Computed values

Cd2HgSe3 (P3m1); LDA; unit cell volume (6 atoms): 166.5 Å³
Mg2Y2CuAu3 (I4mm); r2SCAN+SOC; cell volume V (Z = 2): 315.8 Å³
Pb2MgMn2Se3Br4 (C2/m); r2SCAN+U+rVV10; cell volume (24 atoms): 622.8 Å³
LaPdCu2 (R3m); BLYP; unit-cell volume (hexagonal axes): 251.2 Å³; number of atoms in the cell: 12; volume per atom: 20.94 Å³
PtCuAl2 (P-3m1); PET-MAD-S 1.6 (machine-learned potential); volume of the unit cell (4 atoms): 64.69 Å³
Zr3Si3N8 (P-6); PET-OMAD-S (machine-learned potential); unit cell volume: 189.0 Å³; number of atoms in the cell: 14
Zr3Cu2P4 (R-3m); r²SCAN; volume of the unit cell (hexagonal axes): 453.6 Å³; number of atoms in the cell: 27
PbCdS2 (P3m1); GGA-PBEsol; unit cell volume: 116.5 Å³; number of atoms in the cell: 4
YInSTe (R3m); GGA-PBEsol; volume of the unit cell (hexagonal axes, Z = 3): 343.1 Å³
Al2GeSiO7 (Cm); GGA-PBEsol; unit-cell volume (Z = 2): 231.4 Å³
half-Heusler HoNiSb; r²SCAN; unit cell volume (12 atoms): 248.4 Å³; volume per atom: 20.70 Å³
La6B2C3Br3 (P2/m); r²SCAN; conventional cell volume (Z = 1): 328.3 Å³; volume per atom: 23.45 Å³